{"formula": "Sb₄SeTe₅", "sg": "P2/m, no. 10", "xc": "vdW-DF-C09", "unit cell volume [Å³]": 311.1, "number of atoms in the cell": 10}
{"formula": "chalcopyrite copper gallium selenide", "sg": "I4̄2d, no. 122", "xc": "r2SCAN+D3(BJ)", "conventional cell volume [Å³]": 343.3, "number of atoms in the cell": 16}
{"formula": "CoAg", "sg": "Cmmm, no. 65", "xc": "MACE-MPA-0 (machine-learned potential)", "unit cell volume [Å³]": 59.38, "number of formula units Z": 2}
{"formula": "Na₂Ba₂UO₂S₄", "sg": "P1̄, no. 2", "xc": "PET-OMat-S (machine-learned potential)", "unit cell volume (Z = 1) [Å³]": 263.5}
{"formula": "ZrSi2", "sg": "Cmcm", "xc": "DFT (r2SCAN)", "cell volume V (Z = 4) [Å³]": 200.9, "volume per atom [Å³]": 16.74}
{"formula": "LuTl3", "sg": "Pm-3m", "xc": "DFT (PBE)", "cell volume V (4 atoms) [Å³]": 107.8}
{"formula": "Ti₃Hg", "sg": "Pm3̄m, no. 221", "xc": "DFT (r2SCAN)", "conventional cell volume (4 atoms) [Å³]": 70.11, "volume per atom [Å³]": 17.53}
{"formula": "La₂TiO₅", "sg": "P2₁/c, no. 14", "xc": "hybrid DFT (HSE06)", "unit cell volume (32 atoms) [Å³]": 413.1, "volume per atom [Å³]": 12.91}
{"formula": "CsBaI₃", "sg": "Pm3̄m, no. 221", "xc": "DFT (PBE)", "unit cell volume (Z = 1) [Å³]": 308.5}
{"formula": "ErBi₂O₄I", "sg": "P4/mmm, no. 123", "xc": "DFT (r2SCAN)", "volume of the conventional unit cell (Z = 1) [Å³]": 146.2}
{"formula": "AlB₅Sb₅As", "sg": "Pm, no. 6", "xc": "PET-OMat-S (machine-learned potential)", "unit-cell volume (Z = 1) [Å³]": 232.0, "volume per atom [Å³]": 19.33}
{"formula": "Rb₂CO₃ (rubidium carbonate)", "sg": "P2₁/c, no. 14", "xc": "DFT (PBE)", "unit cell volume [Å³]": 465.6, "number of atoms in the cell": 24}
{"formula": "TiBiS₂", "sg": "P6̄m2, no. 187", "xc": "hybrid DFT (HSE06)", "unit cell volume (4 atoms) [Å³]": 86.59, "volume per atom [Å³]": 21.65}
{"formula": "Pt₃SnBi₂", "sg": "Cmcm, no. 63", "xc": "DFT (r2SCAN)", "volume of the conventional unit cell (24 atoms) [Å³]": 531.4}
{"formula": "rock salt aluminium phosphide", "sg": "Fm3̄m, no. 225", "xc": "DFT (LDA)", "unit-cell volume [Å³]": 125.2, "number of formula units Z": 4}
{"formula": "Cd₃Zn₂S₃Te₂", "sg": "I4̄m2, no. 119", "xc": "vdW-DF3-opt1", "volume of the conventional unit cell [Å³]": 523.9, "number of atoms in the cell": 20}
{"formula": "SrCaTi₂O₆", "sg": "I4̄2m, no. 121", "xc": "DFT (PBE)", "unit cell volume [Å³]": 238.4, "number of formula units Z": 2, "volume per atom [Å³]": 11.92}
{"formula": "W₂NiAl₃", "sg": "R3̄m, no. 166", "xc": "hybrid DFT (HSE06)", "unit cell volume (hexagonal axes, 18 atoms) [Å³]": 244.0}
{"formula": "SrTiO3", "sg": "P4mm", "xc": "rigid-ion Morse (force field)", "remark": "doubtful", "cell volume (Z = 1) [Å³]": 60.36, "volume per atom [Å³]": 12.07}
{"formula": "Mg₂Al₂O₅", "sg": "Amm2, no. 38", "xc": "DFT (r2SCAN)", "conventional cell volume [Å³]": 1351, "number of formula units Z": 16, "volume per atom [Å³]": 9.380}
{"formula": "TaRuS₄", "sg": "P2₁/c, no. 14", "xc": "DFT (PBEsol)", "unit cell volume (12 atoms) [Å³]": 196.0, "volume per atom [Å³]": 16.34}
{"formula": "Ta₅Ru₃", "sg": "Cmmm, no. 65", "xc": "SCAN+rVV10", "unit cell volume [Å³]": 253.3, "number of formula units Z": 2}
{"formula": "V₂Mo", "sg": "I4/mmm, no. 139", "xc": "DFT (r2SCAN)", "unit-cell volume (Z = 2) [Å³]": 83.64}
{"formula": "NiAu2AgSn4", "sg": "P2/m", "xc": "DFT (PBEsol)", "unit-cell volume [Å³]": 166.7, "number of formula units Z": 1}
{"formula": "BiSn₄Te₃", "sg": "I4/mmm, no. 139", "xc": "r2SCAN+rVV10", "unit-cell volume (Z = 2) [Å³]": 501.4, "volume per atom [Å³]": 31.34}
{"formula": "Cs2AgAlCl6", "sg": "Fm-3m", "xc": "DFT (PBEsol)", "cell volume V (40 atoms) [Å³]": 1030, "volume per atom [Å³]": 25.74}
{"formula": "CaAs", "sg": "P6̄2m, no. 189", "xc": "DFT (r2SCAN)", "cell volume V (12 atoms) [Å³]": 317.9}
{"formula": "sudovikovite (platinum diselenide)", "xc": "DFT (LDA)", "remark": "doubtful: it relaxed to a cell whose proportions differ from the given one's by over 8%", "conventional cell volume [Å³]": 59.34, "number of formula units Z": 1}
{"formula": "Ca(NH₃)₂(BH₄)₂ (calcium borohydride diammoniate)", "sg": "Pbcn, no. 60", "xc": "r2SCAN+rVV10", "volume of the unit cell (76 atoms) [Å³]": 619.4}
{"formula": "TiSnO₄", "sg": "Pmn2₁, no. 31", "xc": "DFT (r2SCAN)", "unit cell volume [Å³]": 135.0, "number of formula units Z": 2, "volume per atom [Å³]": 11.25}
{"formula": "SrZnF4", "sg": "I41/a", "xc": "DFT (r2SCAN)", "conventional cell volume [Å³]": 344.9, "number of atoms in the cell": 24}
{"formula": "Y₂Ga₅N₇", "sg": "R3̄m, no. 166", "xc": "DFT (PBEsol)", "cell volume V (hexagonal axes) [Å³]": 454.0, "number of formula units Z": 3, "volume per atom [Å³]": 10.81}